Formula	Symmetry	Method	Remark	Result	experiment
monoclinic CdLi2Cl4	No. 11	r2SCAN+rVV10	-	formation energy -1.8 eV per atom	-
orthorhombic PtF4 (platinum(IV) fluoride)	No. 43	r2SCAN+rVV10	-	density 7.33 g/cm³; energy above competing phases -139 meV/atom; cohesive energy 3.39 eV/atom	density = 7.08 g/cm³
monoclinic VMnLa2O6	No. 14	r2SCAN+U	the magnetic order is undecided	largest atomic moment 4.10 μB; magnetisation 0.56 T; lead of parallel spins over the best other order 0.0 meV per magnetic atom	-
LiMn5O6	P31m	r2SCAN+U	-	density 4.13 g/cm³; energy above competing phases 101 meV/atom; states at Fermi level 0.33 per eV per atom	-
tetragonal IrZr2	No. 140	LDA	-	density of states within about 0.2 eV of the Fermi level 1.191 states/eV per atom	-
TlCdBrF2	P4mm	rev-vdW-DF2	-	volume 24 Å³ per atom	-
Sr3PbO4	R3m	r2SCAN	-	density-of-states mass of the electrons 2.215 mₑ; electron mass in the lightest direction 0.816 mₑ; electron mass in the heaviest direction 1.251 mₑ; electrons' distance to the next band at their edge 0.04 eV; density-of-states mass of the holes 0.358 mₑ; hole mass in the lightest direction 0.342 mₑ	-
orthorhombic ZrCl4 (zirconium chloride)	No. 65	r2SCAN+D4	without LO-TO splitting	highest zone-center phonon frequency 374 cm⁻¹	-